Calculated properties

| Formula | Space group | Case | Method | Result |
|---|---|---|---|---|
| TlErSe2 | R-3m | electrons | HSE | maximum power factor per unit relaxation time (PF/τ) at 300 K 16 ×10¹⁰ W/(m K² s); maximum power factor per unit relaxation time (PF/τ) at 600 K 55 ×10¹⁰ W/(m K² s); maximum power factor per unit relaxation time (PF/τ) at 900 K 95 ×10¹⁰ W/(m K² s) |
| cubic rubidium hexafluorosilicate | Fm-3m | (110) facet, 11.9 Å film | HSE06@PBE | calculated band gap E_g 8.7 eV |